Computed values

compound & symmetry & method & surface HSE06 ionisation potential (IP) for the lowest-energy facet [eV] & surface HSE06 electron affinity [eV] \\
\hline
SnP$_{2}$S$_{6}$(0001) surface & R3 & HSE06, as a correction to r2SCAN+rVV10 & 6.85 & 4.55 \\